Calculations on WMo7F48 (space group Im-3m) with HSE06+D3 yield a magnetic moment of 0.00 μB per formula unit.
With DFT (r2SCAN), we obtain for TiFeCoSi (space group F-43m) a total spin moment of 0.00 μB/formula unit.
Calculations on Y2Co3Ge (space group R-3m) with DFT (r2SCAN) yield a total spin moment of 3.74 μB per formula unit.
Calculations on PdSnF8 (space group P-1) with r2SCAN+rVV10 yield a net magnetic moment of 0.00 μB/formula unit.
With r2SCAN+rVV10, we obtain for NH4Na2Tl3Be2InAlF14 (space group P1) a net moment per formula unit of 0.00 μB.
Calculations on ABW-type CsCoPO4 (space group P21/c) with r2SCAN+U yield a magnetic moment of 0.75 μB per formula unit.
With DFT (r2SCAN), we obtain for NdPt5 (space group P6/mmm) (remark: 4f moments left out) a total spin moment per formula unit of 0.00 μB.
With hybrid DFT (HSE06), we obtain for Na2TiO3 (space group C2/m) a total magnetic moment of 0.00 μB per formula unit.
Calculations on SiB3N3H4 (space group Pmn21) with r2SCAN+rVV10 yield a magnetic moment per formula unit of 0.00 μB.
With HSE06+D3, we obtain for ZrSeS (space group P3m1) a total spin moment of 0.00 μB per formula unit.
With r2SCAN+rVV10, we obtain for TaS (space group P21/m) a magnetic moment per formula unit of 0.00 μB.
Calculations on Fe2CoPt (space group Pmmm) with WC (remark: another spin order may be lower) yield a total spin moment per formula unit of 7.19 μB.
Calculations on Gd2NBr2 (space group P3m1) with r2SCAN+rVV10 yield a net magnetic moment of 14.92 μB per formula unit.
Calculations on IrF4 (space group Fdd2) with SCAN (remark: doubtful: the smearing may have much effect on the result) yield a total spin moment of 1.00 μB/formula unit.
Calculations on VCl2 (space group C2/m) with PBE+D2 yield a net magnetic moment of 0.00 μB per formula unit.
With r2SCAN+rVV10, we obtain for KPrS2 (space group R-3m) (remark: 4f moments left out) a magnetic moment of 0.00 μB/formula unit.
With r2SCAN+rVV10, we obtain for Mo5Se6Cl6 (space group P31m) a magnetic moment of 0.00 μB per formula unit.
With DFT (r2SCAN), we obtain for TiTa3Al8 (space group P4/mmm) (remark: the magnetic order is undecided) a magnetic moment per formula unit of 0.30 μB.
With r2SCAN+rVV10, we obtain for EuMg3(BF4)8 (space group P-1) (remark: the magnetic order is undecided) a total magnetic moment of 7.00 μB per formula unit.
With DFT (PBEsol), we obtain for NaBa2Fe2N3 (space group C2/c) a magnetic moment per formula unit of 0.00 μB.
Calculations on CsPrCdTe3 (space group Cmcm) with r2SCAN+rVV10 (remark: 4f moments left out) yield a magnetic moment of 0.00 μB per formula unit.
Calculations on Na2MgVF7 (space group Imma) with DFT (r2SCAN) (remark: another spin order may be lower) yield a magnetic moment per formula unit of 2.00 μB.
Calculations on orthorhombic perovskite NaNiF3 with DFT (r2SCAN) yield a net moment of 0.00 μB/formula unit.
With DFT (r2SCAN), we obtain for CaNiIn3 (space group Pnma) a total magnetic moment of 0.00 μB/formula unit.